Computed values

Formula	Symmetry	Method	Result
BCZr2	R-3m	AM05	unit cell volume (hexagonal axes) 161.8 Å³; number of atoms in the cell 12; volume per atom 13.48 Å³
B6Ta2V	R-3m	r²SCAN	unit cell volume (hexagonal axes, 27 atoms) 236.0 Å³
LaLi2NpTe4	P2/m	r2SCAN+rVV10	unit cell volume (8 atoms) 245.7 Å³
CeCl5Na2	Cmcm	r2SCAN+U	volume of the conventional unit cell (Z = 4) 1018 Å³; volume per atom 31.81 Å³
Pb2SSe	Amm2	LDA	unit cell volume 207.9 Å³; number of formula units Z 2
MgRu	P4/mmm	WC	unit cell volume 30.60 Å³; number of formula units Z 1
C4Si3Zr	P-4m2	LDA	unit cell volume 91.58 Å³; number of formula units Z 1
O5Si2Zn	Cmme	r²SCAN	cell volume 468.8 Å³; number of formula units Z 4
Ba4Nb2O9	P63/m	HSE	cell volume V (Z = 2) 528.9 Å³
AsBaLi	P-6m2	r²SCAN	volume of the unit cell 82.15 Å³; number of atoms in the cell 3
As2BaCaLi2	P-3m1	MS1	volume of the conventional unit cell 142.9 Å³; number of atoms in the cell 6
H6IrRbSr	F-43m	mBEEF	unit cell volume (36 atoms) 511.9 Å³
Al3BBeMgO8	Pmn2_1	r²SCAN	cell volume 234.9 Å³; number of atoms in the cell 28
sudburyite (PdSb)	P63/mmc	r²SCAN	volume of the unit cell 82.52 Å³; number of atoms in the cell 4
Ta4Mo	R-3m	HSE03	conventional cell volume (hexagonal axes, Z = 3) 262.1 Å³; volume per atom 17.47 Å³
BaF6Si	R-3	LDA	unit cell volume (hexagonal axes) 300.8 Å³; number of formula units Z 3